First-principles data

compound, symmetry, case, method, remark, result
AgTi4Se8, #166, -, r²SCAN, -, Fermi-level density of states 0.37 per eV per atom
glassy Al40O60, -, "Se on the O site, mean of the individual site values", HSE, this method failed its lab check; a learned potential made the glass, charge-state transition level (2+/+) referenced to the VBM 1.99 eV; charge-state transition level (2+/+) under the CBM 3.47 eV; charge-state transition level (+/0) referenced to the VBM 1.69 eV; charge-state transition level (+/0) under the CBM 3.78 eV; charge-state transition level (2+/0) referenced to the VBM 1.84 eV; charge-state transition level (2+/0) under the CBM 3.62 eV